Task: estimate the TM result for WCr2PtC [P4/mmm, #123].
Answer: average volume per atom 12.3 Å3/atom

Task: estimate the r²SCAN result for BaCa2 [P-3m1].
Answer: rms Fermi velocity 3.25 10⁵ m/s, a-axis plasma energy ħω_p 2.37 eV, plasma energy along the b direction 2.37 eV and unscreened plasma frequency along c 2.41 eV

Q: What does r²SCAN give for Sr2RhCu3Ge4 [P-4m2, #115]?
A: The bulk resistivity times mean free path along the axis where the product is largest is 63.6 ×10⁻¹⁶ Ω m².

Task: estimate the r²SCAN result for Ba2Mn2PuN6 [R-3m, #166].
Answer: electronic DOS at the Fermi energy 0.12 per eV per atom

Task: estimate the GGA-PBEsol result for the (10-11) facet of Mo3N2 [R-3m, #166] (d_slab = 4.9 Å).
Answer: surface energy σ 2.62 J/m2

Task: estimate the isotropic Eliashberg theory in PBEsol result for Ag3SiS4 [I-42m, #121].
Answer: superconducting transition temperature from isotropic Eliashberg theory 3.5 K

In experiments on SiSeS (phase not stated), the density is 2.63 g/cm³ (orthorhombic, shock-synthesised).
Task: estimate the r²SCAN result for SiSeS [P3_221, #154].
Answer: crystallographic density D_x 1.92 g/cm³, energy relative to the most stable decomposition products 32 meV per atom and cohesive energy (E_coh) 3.98 eV atom⁻¹

Q: What does r2SCAN+rVV10 with HSE06 band edges give for Fm-3m CdO(100) on P63mc ZnO(10-10)?
A: The valence-band offset (film minus the substrate) is -0.0243 eV and the conduction-band offset (film minus the substrate) is -1.67 eV.